Calculated properties

When L12 TiAl3 (Pm-3m) is calculated with r²SCAN, the unit cell volume (4 atoms) is 61.80 Å³.

We ran r²SCAN on alpha-V₃S and found that its unit cell volume (32 atoms) is 399.7 Å³.

When tetragonal Au₂AgZn (P4/mmm) is calculated with GGA-PBEsol, the unit cell volume is 64.19 Å³ and the number of atoms in the cell is 4.

We ran SevenNet-0 (machine-learned potential) on tetragonal Pb₂SnHfO₆ (P4/mmm) and found that its unit cell volume (Z = 1) is 141.8 Å³ and its volume per atom is 14.18 Å³.

We ran r²SCAN on KAl2Ge2 (I4/mmm) and found that its unit cell volume (Z = 2) is 245.4 Å³.

When orthorhombic BaMn₂O₄ (Pbcm) is calculated with r2SCAN+rVV10, the unit cell volume is 363.2 Å³ and the number of formula units Z is 4.

We ran DFT-LDA on CuAsN2 (I-42d) and found that its unit cell volume is 173.0 Å³ and its number of atoms in the cell is 16.

When Zn2SiO4 (I-42d) is calculated with HSE, the unit cell volume (28 atoms) is 319.8 Å³.

When hexagonal ZrSiC₂ (P6₃mc) is calculated with GGA-PBE, the unit cell volume is 107.9 Å³ and the number of formula units Z is 2.

When cubic Li₂AgCd (F4̄3m) is calculated with PET-OMat-S (machine-learned potential), the unit cell volume is 286.7 Å³ and the number of atoms in the cell is 16.

When CdZnF4 (I41/amd) is calculated with SevenNet-0 (machine-learned potential), the unit cell volume is 293.3 Å³ and the number of formula units Z is 4.

We ran GGA-PBEsol on tetragonal LiPdH (P4/mmm) and found that its unit cell volume is 29.82 Å³, its number of formula units Z is 1 and its volume per atom is 9.941 Å³.

When tetragonal Zr₂Pd₃ZnIn₂ (P4̄m2) is calculated with r²SCAN, the unit cell volume is 142.5 Å³, the number of formula units Z is 1 and the volume per atom is 17.81 Å³.

We ran MACE-MPA-0 (machine-learned potential) on CuHg3 (Fm-3m) and found that its unit cell volume is 339.1 Å³, its number of atoms in the cell is 16 and its volume per atom is 21.19 Å³.

When orthorhombic InAu₂Bi (Pmma) is calculated with GGA-PBEsol, the unit cell volume is 189.5 Å³ and the number of formula units Z is 2.

We ran r²SCAN on tetragonal Sc₂Co₅SnB₂ (P4/mbm) and found that its unit cell volume (20 atoms) is 235.6 Å³.

We ran r²SCAN on hexagonal TiFe₆P₄ (P6̄m2) and found that its unit cell volume (Z = 1) is 127.9 Å³ and its volume per atom is 11.63 Å³.

We ran PET-OMat-S (machine-learned potential) on cubic NbCo₄Al (F4̄3m) and found that its unit cell volume is 292.4 Å³, its number of atoms in the cell is 24 and its volume per atom is 12.19 Å³.

We ran rVV10 on scheelite yttrium lithium fluoride and found that its unit cell volume (24 atoms) is 291.8 Å³.

When rhombohedral CaLa₂P₂Cl₂ (R3̄m) is calculated with GGA-PBE, the unit cell volume (hexagonal axes) is 647.9 Å³ and the number of atoms in the cell is 21.

We ran SCAN+rVV10 on Hf2ZrSeTe5 (P3m1) and found that its unit cell volume is 267.9 Å³ and its number of atoms in the cell is 9.

We ran r²SCAN on rock-salt PbSe (Fm-3m) and found that its unit cell volume is 235.4 Å³, its number of atoms in the cell is 8 and its volume per atom is 29.43 Å³.

When Ta3Cu2N (P4132) is calculated with r²SCAN, the unit cell volume is 324.2 Å³, the number of atoms in the cell is 24 and the volume per atom is 13.51 Å³.

When SrRhAl (P4/nmm) is calculated with r²SCAN, the unit cell volume is 2148 Å³, the number of atoms in the cell is 78 and the volume per atom is 27.54 Å³.

When orthorhombic Ba₃SrAu₂O (Cmme) is calculated with MACE-MPA-0 (machine-learned potential), the unit cell volume is 930.5 Å³ and the number of atoms in the cell is 28.

When trigonal LiMnOs₃ (P3̄m1) is calculated with r²SCAN, the unit cell volume (20 atoms) is 291.0 Å³.

When trigonal SnGeSi₂O₈ (P3m1) is calculated with r²SCAN, the unit cell volume (12 atoms) is 245.1 Å³.

We ran PET-OMat-S (machine-learned potential) on tetragonal ScAlN₂ (I4₁/amd) and found that its unit cell volume is 162.3 Å³ and its number of formula units Z is 4.

We ran r²SCAN on orthorhombic AgTiRuO₆ (Cmmm) and found that its unit cell volume is 403.6 Å³, its number of formula units Z is 4 and its volume per atom is 11.21 Å³.

We ran GGA-PBE on trigonal Co₁₀BGe₆ (P3̄1m) and found that its unit cell volume (Z = 1) is 198.1 Å³.

When SrZn2Sb2O8 (P-3) is calculated with GGA-PBEsol, the unit cell volume is 222.4 Å³, the number of atoms in the cell is 13 and the volume per atom is 17.11 Å³.

When hexagonal lanthana is calculated with r²SCAN, the unit cell volume (5 atoms) is 82.15 Å³.